compound; space group; case; method; computed widest gap near the Fermi level [eV]; computed gap between filled and empty levels [eV]
Sr2H2BrI; P4mm; Cl replacing I, 1 in 8; HISS; 5.131; 5.131